First-principles data

Pnma NiGe(101) deposited on I4/mmm La2O2Te(101) by r2SCAN+rVV10 with HSE06 band edges (remark: this method failed a lab check: a barrier's change between two metals on one substrate) → electron Schottky barrier 1.77 eV, hole Schottky barrier 0.848 eV
orthorhombic Pd3Pt4Sn (No. 51) by r2SCAN meta-GGA → d_NN(Pt–Pt) 2.71 Å, minimum Pd–Pt interatomic distance 2.77 Å, d_NN(Pd–Pd) 2.78 Å, minimum Pd–Sn interatomic distance 2.79 Å
MgFe4Ge6 (I-42m) by r2SCAN meta-GGA → 3d-projected electron count per Fe site in the occupied bands 7.0, occupied Fe 3d band center relative to the Fermi level -2.24 eV, 4s-projected electron count per Ge site in the occupied bands 1.5, occupied Ge 4s band center relative to the Fermi level -8.73 eV, 4p-projected electron count per Ge site in the occupied bands 2.8, occupied Ge 4p band center relative to the Fermi level -3.70 eV
rhombohedral La2Ni12Cu5 (No. 166) by r2SCAN meta-GGA → average volume per atom 13.0 Å3/atom
Nb9Pt4Ge (I4/mcm) by r2SCAN meta-GGA → ε_2 at 3 eV excluding the intraband (Drude) term 20, ε_2 at 5 eV excluding the intraband (Drude) term 13
wurtz-stannite AgCd2GaSe4 (Pmn21), (010) surface, ending in Se over Ag, from the bulk band edges by r2SCAN+rVV10 → E_vac − E_CBM 5.05 eV
tetragonal La3Y2Mg (No. 123) by r2SCAN meta-GGA → site-projected magnetic moment of Mg -0.07 Bohr magnetons
La3ZnIn2 (P4/mmm) by PET-MAD-S 1.6 (machine-learned potential) → bulk modulus K 41 GPa
tetragonal AgAlSiSe4 (No. 82), missing silicon atom by r2SCAN+rVV10 with HSE06 band edges (remark: further charges may be stable) → number of unpaired electrons in the -4 charge state 0.00
Fm-3m Rb2O(110)/Fm-3m CaF2(110) heterojunction by r2SCAN+rVV10 with HSE06 band edges → valence-band offset (film minus the substrate) 5.10 eV, conduction-band offset (film minus the substrate) -1.65 eV
orthorhombic Bi3GaS6 (No. 36) by strained cells' levels (r2SCAN, without spin-orbit coupling) → deformation potential E_def of the valence band 3.2 eV
monoclinic AgC12N2H8Cl (No. 5) by r2SCAN+rVV10 and r2SCAN → elastic constant C11 37.0 GPa, elastic constant C12 10.1 GPa, elastic constant C13 12.3 GPa, elastic constant C22 34.2 GPa, elastic constant C23 16.2 GPa, elastic constant C33 22.9 GPa
monoclinic RbCdClBr2 (No. 11) by r2SCAN meta-GGA → lattice parameter a 8.672 Å, b 4.265 Å, unit-cell edge length c 8.965 Å, density ρ 4.005 g/cm3, mean nearest-neighbour distance 2.757 Å, interaxial angle β in the conventional cell 100.5 deg
theta-Al2O3 (C2/m), Hf on Al's site next to Mg on Al's site by HSE06 hybrid DFT → E_b for Hf_Al^{+1} + Mg_Al^{0} ⇌ (Hf_Al-Mg_Al)^{+1} (isolated defects minus complex) 0.25 eV, E_b for Hf_Al^{+1} + Mg_Al^{-1} ⇌ (Hf_Al-Mg_Al)^{0} (isolated defects minus complex) 0.68 eV, E_b for Hf_Al^{0} + Mg_Al^{-1} ⇌ (Hf_Al-Mg_Al)^{-1} (isolated defects minus complex) 0.18 eV, E_b for Hf_Al^{-1} + Mg_Al^{-1} ⇌ (Hf_Al-Mg_Al)^{-2} (isolated defects minus complex) -0.17 eV
triclinic C10H13NO5 (No. 2) by r2SCAN+rVV10 shifted to the HSE06 gap → n(0) 1.68, high-frequency dielectric constant 2.82, n at 589 nm 1.71, birefringence Δn at long wavelengths 0.194, birefringence Δn at 589 nm 0.214, Abbe coefficient 34
VBSe3 (R-3) by r2SCAN+rVV10 → V 3d PDOS at E_F (states/eV/V atom) 1.19, B 2p PDOS at E_F (states/eV/B atom) 0.18, Se 4p PDOS at E_F (states/eV/Se atom) 0.29
monoclinic C12H14BiBr5N2 (No. 14) by r2SCAN+rVV10 → avg. Bader charge (N) -1.35 e, avg. Bader charge (H) 0.12 e, avg. Bader charge (Bi) 1.54 e, avg. Bader charge (C) 0.22 e, avg. Bader charge (Br) -0.63 e
Tl2F5 (C2/c) by r2SCAN meta-GGA → Tl 6s PDOS at E_F (states/eV/Tl atom) 0.31, Tl 6p PDOS at E_F (states/eV/Tl atom) 0.037, F 2p PDOS at E_F (states/eV/F atom) 0.079
tetragonal LaYCo2Si2 (No. 99) by r2SCAN meta-GGA → log-log slope of magnetic moment versus volume 1.06, modulus of hydrostatic compression 66.1 GPa
hexagonal Sr2PdAuAs2 (No. 187) by PBEsol with spin–orbit coupling → unscreened plasma energy ħω_pl 3.6 eV, r.m.s. band velocity at the Fermi level 0.72 ×10⁶ m/s, N_↑(E_F) + N_↓(E_F) 0.22 per eV per atom, total e–ph coupling constant 0.23, λ_tr 0.23, phonon energy at which the cumulative transport electron-phonon coupling reaches half its total 12 meV
orthorhombic ordered HgSe0.25Te0.75 (No. 38) by r2SCAN meta-GGA → average volume per atom 34.0 Å3/atom
O66.67Hf16.67Si16.67 glass, nickel interstitial by HSE06 hybrid DFT (remark: this method missed its lab check; a learned potential made the glass) → site-to-site standard deviation of the vertical transition level (+2 → +1) relative to the valence band maximum 0.44 eV, site-to-site standard deviation of the vertical transition level (+1 → +2) relative to the valence band maximum 0.43 eV, site-to-site standard deviation of the vertical transition level (0 → +1) relative to the valence band maximum 0.54 eV
monoclinic LaZn11Ga (No. 12) by r2SCAN meta-GGA → elastic constant C44 75.5 GPa, elastic constant C55 57.1 GPa, elastic constant C66 58.9 GPa, elastic constant C15 0.1 GPa, elastic constant C25 2.5 GPa, elastic constant C35 -3.6 GPa
rhombohedral LaSc2MgPd4 (No. 166) by r2SCAN meta-GGA → N(E_F) 0.66 per eV per atom
orthorhombic BaCaSi (No. 62) by HSE06 hybrid DFT → HSE06 lattice thermal conductivity in the a direction at 300 K from the phonon BTE 1.79 W/mK, lattice contribution to the thermal conductivity along b at 300 K (Boltzmann transport, HSE06 hybrid functional) 2.23 W/mK, κ_L along c at 300 K (HSE06, phonon BTE) 1.92 W/mK, HSE06 BTE mean free path Λ_50 at 50% thermal conductivity accumulation at 300 K 40.0 nm, HSE06-BTE average κ_lat at 300 K with no isotope scattering 2.00 W/mK, 4ph share of heat-carrying phonon scattering at T = 300 K in HSE06 9.3 %
Zr2Se3Te (C2/m), +1.5% uniaxial strain along [010] by HSE06+D3 → maximum first-shell Te–neighbour separation r_max 2.911 Å, average Poisson strain -0.290 %
tetragonal SrNiSnGe2 (No. 107) by DFT (PBEsol) → average volume per atom 20.4 Å3/atom
cubic Y2IrRh (No. 225), substitutional palladium on the iridium site, site fraction 1/8 by vdW-DF2 → electronic density of states near the Fermi level (within about 0.4 eV) 0.479 states/eV per atom
triclinic BaCo(SO4)2 (No. 2) by r2SCAN+U and HSE06 → static dielectric constant 8.8
rhombohedral ZnPtF6 (No. 148) by r2SCAN meta-GGA → mass-specific isochoric heat capacity at 298 K 0.436 kJ/(kg K)
NiRhCm2O6 (P21/c) by r2SCAN+U → nickel electric field gradient (V_zz) -1.65 ×10²¹ V/m², asymmetry parameter η of the Ni EFG tensor 0.42, absolute value of eQV_zz/h at the nickel nucleus 6.48 MHz, maximum nickel nuclear quadrupole resonance (NQR) frequency 3.33 MHz, rhodium electric field gradient (V_zz) -5.56 ×10²¹ V/m², asymmetry parameter η of the Rh EFG tensor 0.73
triclinic ordered W0.5Mo0.5 (No. 2) by r2SCAN meta-GGA → mean Bader basin volume V_Bader of W 16.4 Å^3, mean Bader basin volume V_Bader of Mo 15.2 Å^3